DFT results

formula & space group & method & unit cell volume (hexagonal axes) [Å³] & number of atoms in the cell \\
\hline
Cd₂O(OH)F & No. 166 & HSE06+D3 & 425.5 & 36 \\